Simulation summary

r2SCAN+rVV10 predicts that PtTe5 [C2/m] has an interband ε2 (0.5 eV) of 194, an interband ε2 (0.75 eV) of 135, an interband ε2 (1 eV) of 55, an interband ε2 (1.25 eV) of 28, an interband ε2 (1.5 eV) of 21 and an interband ε2 (2 eV) of 16.
r2SCAN+rVV10 gives rhombohedral NaAg₂AsCl₆ [R3, rhombohedral] a quadrupole coupling size (As) of 4.01 MHz and a highest NQR line (As) of 2.01 MHz.